Formula & Space group & Theory & Lowest optical phonon at the zone centre (negative if imaginary) [cm⁻¹] & Mean lattice thermal conductivity at 300 K [W/(m K)] & Lattice thermal conductivity across the c axis at 300 K [W/(m K)] & Mean lattice thermal conductivity at 300 K with a single isotope of each element [W/(m K)] \\
\hline
ordered Cd0.25Hg0.375Zn0.375S & P3m1, No. 156 & r2SCAN & 16.73 & 1.284 & 1.603 & 1.306 \\